Formula; Symmetry; Method; Remark; Total spin moment [μB/formula unit]
Nd5Th3P8; R-3m; r²SCAN+rVV10; 4f moments left out; 0.00
Ag2Mn2Fe(PO4)3; C2; r²SCAN+U; -; 5.0
Na2PbS2; P-3m1; r2SCAN; -; 0.00
Ca2AuSiI; R3m; r2SCAN; -; 0.00
BaY2O2; I4/mmm; r2SCAN; -; 0.00
Pb15Zr16WO48; P1; r2SCAN; -; 2.00
Si4TeSe3; Pmn2_1; r²SCAN+rVV10; -; 0.00
Co10SnGe2O16; R-3m; r²SCAN+U; -; 12.00
Zn2BeSe2Br2; P-4m2; HSE06; -; 0.00
CrMn2Ni9; P4/mmm; r2SCAN; -; 14.55
BaCd(CO3)2; P2_1/m; r2SCAN; -; 0.00
SnCu3O4; Pmm2; PBEsol; -; 0.29
AgCrTaO5; C2/c; r2SCAN; another spin order may be lower; 1.99
MnZn; Pm-3m; PBEsol; not the ground state; 2.95
LaYB8; P42/mnm; r2SCAN; -; 0.00
CeRuOs; Imma; r2SCAN; -; 0.00
Zr2Co3Sn2; Pn-3m; r2SCAN; the magnetic order is undecided; 2.78